Computed values

LiCe2HO3 (Immm) / r2SCAN meta-GGA / shear modulus 75.5 GPa / Young's modulus (Y) 190 GPa / Poisson ratio 0.26 / ρ 6.70 g/cm3 / incompressibility K 130 GPa
BaScS2F (P4/mmm) / r2SCAN meta-GGA / basal-plane hole effective mass 0.43 mₑ / c-axis hole mass m$_h$,c 2.9 mₑ
tetragonal intermetallic Zr$_2$Pt$_9$Cu (P4/mmm, no. 123) / r2SCAN meta-GGA / absorptive part of the interband relative permittivity at 0.5 eV 51 / absorptive part of the interband relative permittivity at 0.75 eV 32 / absorptive part of the interband relative permittivity at 1 eV 26 / absorptive part of the interband relative permittivity at 1.25 eV 22 / absorptive part of the interband relative permittivity at 1.5 eV 30 / absorptive part of the interband relative permittivity at 2 eV 36
Mg2BeHgZn2Te3S3 (#1) / DFT-LDA (remark: doubtful: it includes the strain energy of another functional's geometry) / Mg$_2$BeHgZn$_2$Te$_6$–Mg$_2$BeHgZn$_2$S$_6$ mixing energy (C2 endmembers as reference) 36.20 meV/atom
monoclinic Cs$_2$Pm$_2$ZrSe$_6$ (cesium promethium zirconium selenide) (C2/m, no. 12) / r²SCAN+rVV10 shifted to the HSE06 gap / refractive index at 589 nm normal to the ab plane 2.41 / a-axis refractive index at 589 nm 2.70 / refractive index n along [010] at λ = 589 nm 2.72
rhombohedral manganese(II) sulfite (R$\bar{3}$, no. 148) / r²SCAN + spin-orbit coupling / magnetocrystalline anisotropy energy per unit volume -0.073 MJ/m³ / magnetocrystalline anisotropy energy -0.029 meV per magnetic atom
monoclinic silicon pyrophosphate, 300 K / r2SCAN meta-GGA / lattice thermal conductivity along the a axis within a single 100 nm grain 7.2 W/mK / b-axis κ$_{ph}$ within one 100 nm crystallite 4.7 W/mK / intragranular κ$_{lat}$ along the c axis (grain size 100 nm) 5.1 W/mK
I (P2/c), neutral I interstitial, 32-atom cell / TASK (remark: doubtful) / total spin magnetic moment of the cell 1 μB